We ran r²SCAN+rVV10 on In2AsTe in P4/mmm and found that its cell volume is 104.0 Å³, its number of formula units Z is 1 and its volume per atom is 26.01 Å³. When NaPd3Si2 in Imm2 is calculated with r²SCAN, the unit cell volume is 391.7 Å³ and the number of formula units Z is 4. We ran r²SCAN on PdV3 in Fm-3m and found that its unit cell volume is 223.7 Å³ and its number of atoms in the cell is 16. When CaLa2P in R-3m is calculated with r²SCAN, the volume of the conventional unit cell (hexagonal axes, 12 atoms) is 452.7 Å³ and the volume per atom is 37.72 Å³. When CaCuRuSi2 in I-4m2 is calculated with SCAN, the cell volume is 161.6 Å³, the number of formula units Z is 2 and the volume per atom is 16.16 Å³. When MgSc3Pt2 in P4/mmm is calculated with r²SCAN, the cell volume (6 atoms) is 115.4 Å³. When CV2 in P-3m1 is calculated with GFN1-xTB (tight binding), the cell volume is 32.29 Å³ and the number of formula units Z is 1. When Sc5SiTe4 in R-3m is calculated with r²SCAN+rVV10, the volume of the conventional unit cell (hexagonal axes, Z = 3) is 731.4 Å³. When rocksaline MgMoN2 is calculated with r²SCAN, the cell volume V is 77.20 Å³ and the number of atoms in the cell is 8. When Mg4Cd2TeSe5 in P1 is calculated with r²SCAN, the cell volume is 338.4 Å³ and the number of atoms in the cell is 12. We ran WC on Ag3Sn in P-6m2 and found that its volume of the unit cell is 74.59 Å³ and its number of atoms in the cell is 4. We ran rMS-RPBEl on SnZn in P-6m2 and found that its conventional cell volume is 43.50 Å³ and its number of formula units Z is 1.